Computed values

Task: estimate the DFT (r2SCAN) result for Ca6Rh2Pd (space group #71).
Answer: ρλ along the worst axis 33.6 ×10⁻¹⁶ Ω m² and degree of spin polarization of the current 10 %

Task: estimate the r2SCAN+rVV10 result for ZrTeSe2 (space group P21/m).
Answer: volume 25.7 Å³ per atom

Q: What does r2SCAN+rVV10 give for Cu2CdSnTe2S2 (space group #42) (calculated at 300 K)?
A: The ω at 50% κph accumulation (100 nm grains) is 37 cm⁻¹ and the ω at 90% κph accumulation (100 nm grains) is 85 cm⁻¹.

Q: What does DFT (r2SCAN) give for Sr2YCu2GaO7 (space group #46)?
A: The incompressibility is 126 GPa.

Q: What does DFT (r2SCAN) give for half-Heusler VRuSb (calculated at 600 K)?
A: The phonon frequency below which 50% of the heat is carried is 74 cm⁻¹ and the phonon frequency below which 90% of the heat is carried is 191 cm⁻¹.

Task: estimate the r2SCAN+SOC result for K2TlLaBr6 (space group #146).
Answer: hole-band spin splitting 0.00 meV, valence-band spin-splitting strength αv 0.09 eV Å and conduction-electron spin splitting 31 meV

Q: What does SevenNet-0+D3(BJ) (machine-learned potential) give for Rb2SnSb2 (space group #72)?
A: The E_form is -0.36 eV atom⁻¹.

Task: estimate the DFT (r2SCAN) result for BaSr2GaO4F (space group #140) (calculated at 600 K).
Answer: phonon frequency below which 50% of the heat is carried 57 cm⁻¹ and phonon frequency below which 90% of the heat is carried 245 cm⁻¹